Q: What does GGA-PBEsol give for the rubidium lithium zirconium sulfide Rb2Li2ZrS4 [C222] (C222-ordered, unlike-pair fraction 50%)?
A: The volumetric mass density is 2.981 g cm⁻³ and the average nearest-neighbour interatomic distance is 2.634 Å.